Computed values

crystal  space group  theory  V/N [Å3/atom]
NaLiCu2Sn4Te4Se2  P3m1  HSE06  27